CuF6K2Mn in Fm-3m by PW91 (remark: another spin order may be lower) -> magnetic moment 4.0 μB/formula unit
spinel CoFe2O4 in Fd-3m by DFT (LDA) (remark: doubtful: the run may have ended in a false, metastable or unconverged electronic or spin state) -> total magnetic moment per formula unit 5.00 μB
hexagonal ferrous telluride by DFT-PBE (remark: other calculations of this phase find no net moment) -> total spin moment per formula unit 1.50 μB
HfTa2C3 in Immm by DFT-PBEsol -> net magnetic moment 0.00 μB/formula unit
BaCu in Cmcm by rev-vdW-DF2 -> net magnetic moment per formula unit 0.00 μB
Pd5TlTe in P4/mmm by r2SCAN+rVV10 -> total magnetic moment 0.00 μB/formula unit
Br12Cs4Sn3 in P4/m by r2SCAN+rVV10 -> magnetic moment per formula unit 0.00 μB
AgCrSe4 in P2/m by PBEsol+SOC -> magnetic moment per formula unit 0.00 μB
As2KNi2 in I4/mmm by DFT-PBEsol -> total magnetic moment per formula unit 0.00 μB
AgTa2Te4 in Pm by DFT (r2SCAN) -> total spin moment 0.00 μB per formula unit
Cu2F8Mn in P2_1/c by DFT (r2SCAN) (remark: another spin order may be lower) -> net magnetic moment per formula unit 4.99 μB
antimony sulfide bromide (SbSBr) in Pnma by r2SCAN+rVV10 -> total spin moment 0.00 μB/formula unit
Al3GeZr4 in Pmm2 by DFT (r2SCAN) -> magnetic moment 0.00 μB per formula unit
S3SeSnV in Pm by rev-vdW-DF2 (remark: another spin order may be lower) -> magnetic moment per formula unit 0.78 μB
Cl4O2OsRb2 in I4/mmm by r2SCAN+rVV10 -> magnetic moment 0.00 μB per formula unit
CsMnO8W2 in P-1 by DFT (r2SCAN) -> total spin moment 0.00 μB per formula unit